We ran WC on cubic Hf-Sc-Zn-Ga compound HfScZnGa (space group F-43m, No. 216) and found that its electronic DOS in a window of about ±0.2 eV centered on the Fermi energy is 0.466 states/eV per atom and its ⟨vF⟩ is 3.207 10⁵ m/s.

We ran revTPSS on Nb4TaC5 (space group I4/m) and found that its electronic DOS in a window of about ±0.2 eV centered on the Fermi energy is 0.362 states/eV per atom.

We ran HSE on orthorhombic Zn-Zr-Ta compound ZnZrTa (space group Cmme, No. 67) (fixed MgZrTa cell) and found that its electronic DOS in a window of about ±0.2 eV centered on the Fermi energy is 0.878 states/eV per atom.

When the (101) facet of tetragonal Ti-Nb-Ga compound Ti₄NbGa₃ (space group I4/mcm, No. 140) (9.0 Å slab) is calculated with r²SCAN, the electronic DOS in a window of about ±0.2 eV centered on the Fermi energy is 0.796 states/eV per atom, the spin polarization P close to the Fermi level is 2.72 % and the highest spin moment of any atom is 1.194 μB.